First-principles data

Task: estimate the r2SCAN+rVV10 result for C11H15ClN2O3S in P-1, #2.
Answer: minimum hydrogen–nitrogen bond distance d_min 1.02 Å, minimum carbon–hydrogen bond distance d_min 1.08 Å, minimum carbon–oxygen bond distance d_min 1.23 Å, minimum carbon–nitrogen bond distance d_min 1.36 Å, nearest-neighbour C–C distance 1.38 Å and minimum oxygen–sulfur bond distance d_min 1.45 Å

Q: What does r²SCAN give for TaTi5 in Cm, #8?
A: The nearest-neighbour Ti–Ti distance is 2.70 Å and the minimum titanium–tantalum bond distance d_min is 2.73 Å.

Q: What does r2SCAN+U give for MnSb2O6 in P42/mnm?
A: The minimum antimony–oxygen bond distance d_min is 1.99 Å and the minimum manganese–oxygen bond distance d_min is 2.11 Å.

Task: estimate the r²SCAN result for B2Cu2S3Se in C2, #5.
Answer: minimum boron–sulfur bond distance d_min 1.95 Å, minimum boron–selenium bond distance d_min 2.08 Å and minimum copper–sulfur bond distance d_min 2.25 Å

Q: What does r2SCAN+rVV10 give for CaCl8Hg3 in Cm, #8?
A: The minimum mercury–chlorine bond distance d_min is 2.40 Å and the minimum calcium–chlorine bond distance d_min is 2.64 Å.

Q: What does r²SCAN give for Ba2LaNb5O15 in P4/mbm, #127?
A: The minimum niobium–oxygen bond distance d_min is 1.95 Å, the minimum lanthanum–oxygen bond distance d_min is 2.71 Å and the minimum barium–oxygen bond distance d_min is 2.79 Å.

Task: estimate the r²SCAN result for La3Y in Cmmm, #65.
Answer: nearest-neighbour La–La distance 3.69 Å and minimum lanthanum–yttrium bond distance d_min 3.69 Å

Q: What does r2SCAN+rVV10 give for CaSr4Te5 in I4/mmm, #139?
A: The minimum calcium–tellurium bond distance d_min is 3.21 Å and the minimum strontium–tellurium bond distance d_min is 3.26 Å.

Task: estimate the r²SCAN result for Cu2Na3P2Rb in Pm, #6.
Answer: minimum copper–phosphorus bond distance d_min 2.22 Å, minimum sodium–phosphorus bond distance d_min 2.98 Å, nearest-neighbour Na–Na distance 3.06 Å and minimum rubidium–sodium bond distance d_min 3.23 Å

Task: estimate the r2SCAN+rVV10 result for GeNbTe6 in C2/m, #12.
Answer: minimum germanium–tellurium bond distance d_min 2.70 Å, minimum germanium–niobium bond distance d_min 2.71 Å, minimum niobium–tellurium bond distance d_min 2.87 Å and nearest-neighbour Te–Te distance 2.94 Å

Q: What does r²SCAN give for Ba2ClF7Zn2 in P21/m, #11?
A: The minimum zinc–fluorine bond distance d_min is 1.99 Å, the minimum zinc–chlorine bond distance d_min is 2.51 Å and the minimum barium–fluorine bond distance d_min is 2.64 Å.

Task: estimate the r²SCAN result for half-Heusler RhSbTi in F-43m, #216.
Answer: minimum rhodium–antimony bond distance d_min 2.64 Å and minimum titanium–rhodium bond distance d_min 2.64 Å

Q: What does r²SCAN give for BaSr8 in C2/m, #12?
A: The nearest-neighbour Sr–Sr distance is 4.15 Å and the minimum barium–strontium bond distance d_min is 4.23 Å.

Q: What does r²SCAN give for GeLa2Rh4Sb3 in P-4m2, #115?
A: The minimum rhodium–germanium bond distance d_min is 2.55 Å, the minimum rhodium–antimony bond distance d_min is 2.55 Å and the minimum lanthanum–germanium bond distance d_min is 3.38 Å.

Task: estimate the r²SCAN result for Ce4Cl2OS4 in Cmc21, #36.
Answer: minimum cerium–oxygen bond distance d_min 2.33 Å, minimum cerium–sulfur bond distance d_min 2.81 Å and minimum cerium–chlorine bond distance d_min 2.90 Å

Q: What does r²SCAN give for AlNi3Zr2 in P63/mmc, #194?
A: The minimum nickel–aluminum bond distance d_min is 2.47 Å and the minimum zirconium–nickel bond distance d_min is 2.81 Å.